First-principles data

According to r2SCAN+rVV10, monoclinic VTeSe₄ (C2/m) has a layer net moment of 1.09 μB per formula unit, a layer thickness between outermost nuclei of 3.11 Å, a layer spacing in the crystal of 5.97 Å and a shortest contact between layers of 3.51 Å.

At the r2SCAN+U shifted to the HSE06 gap level, YMnO3 (P63cm) shows a refractive index at 589 nm (across c) of 2.17 and a refractive index at 589 nm (along c) of 2.20. When YMnO3 (P63cm) is measured, the refractive index is 4 (hexagonal, far infrared, 15 to 50 cm-1, far-infrared transmission).

According to DFT (r2SCAN), RbNaNpO4 (I4mm) has a volume of 18.2 Å³ per atom.

According to DFT (r2SCAN), trigonal GaInPd₄La₂ (P3̄m1) has a states at the Fermi level per eV per atom of its element (La 5d) of 0.57, a states at the Fermi level per eV per atom of its element (La 4f) of 0.075, a states at the Fermi level per eV per atom of its element (Pd 4d) of 0.16, a states at the Fermi level per eV per atom of its element (In 5s) of 0.044, a states at the Fermi level per eV per atom of its element (In 5p) of 0.66 and a states at the Fermi level per eV per atom of its element (Ga 4s) of 0.039.

According to r2SCAN+rVV10, trigonal Sr₂BaTe₃ (P3̄m1) has a field gradient Vzz (Ba) of -1.56 ×10²¹ V/m², a field gradient's asymmetry (Ba) of 0.00, a quadrupole coupling size (Ba) of 8.88 MHz, a highest NQR line (Ba) of 4.44 MHz, a field gradient Vzz (Sr) of 0.35 ×10²¹ V/m² and a field gradient's asymmetry (Sr) of 0.00.

According to DFT (r2SCAN), tetragonal Ir₃NiMg₂Ge₄ (P4̄m2) has an interband ε2 (3 eV) of 9.3 and an interband ε2 (5 eV) of 6.3.

At the r2SCAN+rVV10 level, TaIr₃ (110) on Co₂MnSi (110) shows a work of separation of 5.21 J/m², a shortest distance across of 2.44 Å and a contact potential of -0.24 eV.

At the r2SCAN+rVV10 level, monoclinic MnSb₂N₄H₈S₄ (C2/c) shows an electrons per atom (filled shells, Mn 3d) of 5.2, a band centre from the valence band top (filled shells, Mn 3d) of -2.28 eV, an electrons per atom (filled shells, Sb 5s) of 1.8, a band centre from the valence band top (filled shells, Sb 5s) of -8.76 eV, an electrons per atom (filled shells, Sb 5p) of 2.1 and a band centre from the valence band top (filled shells, Sb 5p) of -3.61 eV.

According to r2SCAN+rVV10, Hf (0001) on LiO (0001) (remark: this method failed a lab check: work of separation) has a work of separation of 10.78 J/m².

At the r2SCAN+rVV10 level, monoclinic C₁₂H₁₄N₄O₂ (P2₁/c) shows an electrons per atom (filled shells, C 2p) of 2.7, a band centre from the valence band top (filled shells, C 2p) of -5.60 eV, an electrons per atom (filled shells, H 1s) of 0.6, a band centre from the valence band top (filled shells, H 1s) of -5.91 eV, an electrons per atom (filled shells, O 2p) of 4.6 and a band centre from the valence band top (filled shells, O 2p) of -3.89 eV.

According to hybrid DFT (HSE06), CdZn2S3 (Cc) has a net magnetic moment of 0.00 μB per atom.

According to r2SCAN+rVV10, CdP₂ (100) on CaZnF₄ (001) has a work of separation of 0.53 J/m², a shortest distance across of 2.50 Å and an interface dipole of 0.54 eV.

According to DFT (r2SCAN), SrCa2Ga6 (P6/mmm) (remark: metallic, and in good metals electrons carry most of the heat) has a bulk over shear modulus of 1.38, a longitudinal sound speed of 4.67 km/s, a transverse sound speed of 2.83 km/s, a mean sound speed of 3.13 km/s, a Debye temperature of 324 K and a minimum lattice thermal conductivity of 0.69 W/(m K).

At the r2SCAN+rVV10 level, tetragonal AlLa₂CaN (P4/mmm) shows a states at the Fermi level per eV per atom of its element (Ca 3d) of 0.17, a states at the Fermi level per eV per atom of its element (La 5d) of 0.43, a states at the Fermi level per eV per atom of its element (La 4f) of 0.032, a states at the Fermi level per eV per atom of its element (Al 3p) of 0.52 and a states at the Fermi level per eV per atom of its element (N 2p) of 0.019.

According to r2SCAN shifted to the HSE06 gap, monoclinic double perovskite strontium yttrium niobate has an onset of direct absorption at 1 per μm of 5.09 eV, a theoretical onset above band gap of 0.20 eV, an onset of direct absorption at 10 per μm of 5.26 eV, a direct absorption at 589 nm of 0.00 per μm and an efficiency of an ideal solar cell 0.5 μm thick by direct absorption of 0.0 %.

At the DFT (r2SCAN) level, monoclinic MnBeF₆ (Cc) shows a mass that the first step gives off as F2 of 10.7 %.